First-principles data

Within N12, NaTaF₃ (Imma) (remark: doubtful: the cells may be in different spin or electronic states, so their differences needn't come from the stated change) is found to have a volume of the conventional unit cell of 241.2 Å³, a number of formula units Z of 4 and a volume per atom of 12.06 Å³.
Within PBEsol, Rb₂ZnSnTe₄ (I4̄2m) is found to have a volume of the conventional unit cell (16 atoms) of 543.1 Å³.
Within revPBE, C15 HfZn2 (Fd-3m) is found to have a cell volume of 405.9 Å³ and a number of formula units Z of 8.
Within LAK, ordered Sn₀.₅Si₀.₅O₂ (F4̄3m) is found to have a unit cell volume of 537.1 Å³ and a number of atoms in the cell of 24.